Calculated properties

Task: estimate the r2SCAN result for monoclinic In3Se2S2 (space group C2/m).
Answer: magnetic moment 0.00 μB per formula unit